Calculations on ScAlO3 in P63cm with HSE yield a computed minimum direct energy gap of 6.34 eV and a density of 3.90 g/cc. Experiment gives ScAlO3 (perovskite, Pnma) a density of 4.28 g/cm³. With r²SCAN+rVV10, we obtain for Fr2NaGaP2 in Ibam, no. 72 an effective mass of electrons of 0.24 m₀. With r²SCAN+rVV10, we obtain for the (001) surface of Sr2PdO3 in Immm a VBM depth below vacuum of 3.00 eV. With r²SCAN+U, we obtain for Ni2Te3O8 in C2/c, no. 15 a net spin moment of 0.00 μ_B/atom. Calculations on ordered Sc0.5Al0.5N in Pmc21, no. 26 with r²SCAN shifted to the HSE06 gap yield a refractive index in the long-wavelength limit of 2.24, an ε_∞ of 5.02, a n(589 nm) of 2.31, a long-wavelength birefringence of 0.030, a birefringence at 589 nm of 0.038 and an Abbe value of 25. Calculations on In11S16 in R-3m with GGA-PBEsol yield a shear modulus G of 18 GPa and a Young's modulus of 49 GPa. Calculations on anticotunnite Li2O (at 12 GPa) with HSE06+BSE yield a binding energy E_b of the lowest-energy direct exciton of 1.119 eV, an excitation energy of the lowest-lying bright excitonic state of 7.654 eV and an index of refraction n at a wavelength of 589 nm accounting for electron-hole attraction of 1.778. As measured, Li2O (antifluorite (C1), Fm-3m) at ambient pressure has a refractive index of 1.644 (at 589 nm). Calculations on Hf2PtS6 in P-3m1, no. 164 with r²SCAN+D3(BJ) yield a formation enthalpy of -1.43 eV atom⁻¹. Calculations on Ti3Ge in Pm-3n with r²SCAN+SOC yield a density of states within about 0.2 eV of the Fermi energy of 1.433 states/eV per atom. Calculations on R-3 CaSnO3(0001) grown on P-3m1 SnS2(0001) with r²SCAN+rVV10 yield a work of interfacial separation of 0.322 J/m^2, a d_min (film–substrate) of 2.97 Å and an interfacial dipole shift of -0.630 eV. Calculations on Bi6GeTe10 in R-3m with HSE06 + spin-orbit coupling yield a Seebeck tensor component S_aa at 300 K without doping of -35 uV/K, a Seebeck tensor component S_aa at 600 K without doping of -14 uV/K and a Seebeck tensor component S_aa at 900 K without doping of -26 uV/K. With r²SCAN+rVV10, we obtain for CsGaS2-mC16 in C2/c, no. 15 an effective mass of electrons of 0.81 m₀. With optB86b-vdW, we obtain for body-centered cubic SF6 a formation enthalpy of -1.81 eV atom⁻¹. Calculations on TlTaV2O8 in Pnma, no. 62 with r²SCAN yield a Tl 6s electron count per atom (filled states) of 1.9, a thallium 6s band centre (filled states only, valence band top at zero) of -1.82 eV, a Tl 6p electron count per atom (filled states) of 0.4, a thallium 6p band centre (filled states only, valence band top at zero) of -2.25 eV, a Ta 5d electron count per atom (filled states) of 2.3 and a tantalum 5d band centre (filled states only, valence band top at zero) of -3.76 eV. Calculations on ordered Cd0.4Hg0.6Te in R3m, no. 160 (-3% biaxial strain in the (0001) plane, other dimensions held) with GGA-PBEsol yield a lowest optical phonon frequency at Γ (imaginary shown as negative) of 14.63 cm^-1. With r²SCAN+rVV10, we obtain for titanium tantalum lead silicon oxide glass (Ti0.57Ta0.23Pb0.12Si0.08O1.995) (remark: a learned potential made the glass) a harmonic specific heat at 100 K of 0.173 kJ/(kg K), a harmonic specific heat at 150 K of 0.261 kJ/(kg K), a harmonic specific heat at 200 K of 0.332 kJ/(kg K), a harmonic specific heat at 250 K of 0.385 kJ/(kg K), a harmonic specific heat at 300 K of 0.425 kJ/(kg K) and a harmonic specific heat at 400 K of 0.478 kJ/(kg K). With r²SCAN, we obtain for Ce3ZnAlS7 in P63, no. 173 (at 600 K) a lattice component of thermal conductivity (κ_l) of 0.92 W/mK, an isotope-pure lattice thermal conductivity (LTC) of 0.93 W/mK, a phonon thermal conductivity for a grain size of 100 nm of 0.79 W/mK, a lattice heat diffusivity of 0.52 mm²/s, a C_V of 1.77 MJ/(m³ K) and a heat-capacity-weighted mean anharmonic linewidth relative to frequency (%) of 4.5. Calculations on Fe3Ru5 in P2/m, no. 10 with HSE (remark: doubtful: it includes the strain energy of another functional's geometry) yield a formation enthalpy of 0.22 eV atom⁻¹. Calculations on La6C3F2 in C2/m, no. 12 with r²SCAN yield a μ_0M_s of 0.061 T and a spin polarisation at the Fermi level of 0.0 %. With r²SCAN, we obtain for Hf3AlN in Cmcm, no. 63 a formation enthalpy of -1.05 eV atom⁻¹. Calculations on Au4Al2Sn in R-3m, no. 166 with r²SCAN yield an Au 5d electron count per atom (filled states) of 9.6, an Au 5d-band center vs. E_F (occupied states) of -5.24 eV, an Al 3p electron count per atom (filled states) of 2.4, an Al 3p-band center vs. E_F (occupied states) of -4.68 eV, a Sn 5s electron count per atom (filled states) of 1.6 and a Sn 5s-band center vs. E_F (occupied states) of -7.13 eV. Calculations on Ti2V4O9 in P-3c1 (at 600 K) with r²SCAN+U yield a percentage ratio of third-order to harmonic forces under classical thermal sampling of 22, a 4ph percentage of the scattering rate of heat-carrying modes of 6 and a percentage contribution of tunneling to thermal conductivity of 13. With r²SCAN, we obtain for ScTaSi2O8 in I-4m2, no. 119 a m* of holes parallel to the (001) plane of 1.9 m₀ and a hole effective mass along [001] of 6.3 m₀. With r²SCAN, we obtain for YNiCu in Pmma an Y 4d PDOS at E_F (states/eV/Y atom) of 0.81, a Ni 3d PDOS at E_F (states/eV/Ni atom) of 0.54 and a Cu 3d PDOS at E_F (states/eV/Cu atom) of 0.090. With r²SCAN with HSE06 band edges, we obtain for P on S's site in 4H-ZnS in P63mc (site 2a at 0 0 0.19, in the growth that favours it most) a formation energy with the Fermi level at midgap of 0.61 eV. With r²SCAN with HSE06 band edges, we obtain for the point defect Mg_Cu in CuAlCl4 in P-42c, no. 112 a no-phonon line energy for hole trapping by the defect in charge state -1 of 2.84 eV, a lattice relaxation energy for hole capture by the -1 charge state of 1.03 eV, an average phonon energy for hole capture in charge state -1 of 32 meV, a lower-bound Huang-Rhys factor for capture of a hole by the defect with charge -1 of 31.9, a crossing-point barrier for nonradiative multiphonon hole capture by the center in charge state -1 of 0.79 eV and a luminescence band maximum for radiative capture of a hole by the defect with charge -1 of 1.81 eV. With r²SCAN+U, we obtain for Ba4Y2Cu6NiO15 in Cm, no. 8 a nearest-neighbour bond length d(Cu–O) of 1.82 Å, a nearest-neighbour bond length d(Ni–O) of 1.92 Å, a nearest-neighbour bond length d(Y–O) of 2.36 Å and a nearest-neighbour bond length d(Ba–O) of 2.73 Å. With r²SCAN, we obtain for KCrP2O5S2 in C2, no. 5 an absolute difference between majority- and minority-spin VBM energies of 0.78 eV and a spin splitting between the conduction band edges of 0.97 eV. With DD-RSH-CAM, we obtain for the point defect H_i in Pb2B2O5 in P1, no. 1 a (+1/−1) defect level above the top of the valence band of 3.74 eV and a (+1/−1) defect level below the bottom of the conduction band of 0.98 eV. Calculations on In2B4PSb5 in P3m1 (-1.5% biaxial strain in the (0001) plane) with rev-vdW-DF2 yield a V/N of 21.6 A^3/atom. Calculations on Ir2Rh2Cu in Cm (at 20 GPa) with GGA-PBEsol yield a V/N of 12.6 A^3/atom. With r²SCAN, we obtain for ordered Hf0.5Ti0.5Mn2 in R3m, no. 160 a V/N of 14.9 A^3/atom.